First-principles data

r2SCAN+U run on V₃CoO₆ (space group P1, No. 1) finished: maximum local moment m_max = 2.52 μB, μ_0M_s = 0.23 T, energy gain of the FM state over the most stable alternative spin configuration = -29 meV per magnetic atom